Computed values

formula	symmetry	case	method	remark	electron mobility μ$_n$ in the solar cell [cm2/V·s]	hole mobility μ$_p$ in the solar cell [cm2/V·s]
SnP$_2$S$_6$	R3	light: sun, lifetime: 1, gap: HSE06, bands: semilocal, shift: -0.39	AMSET (on r²SCAN's bands)	with an input set by hand	46.5	14.8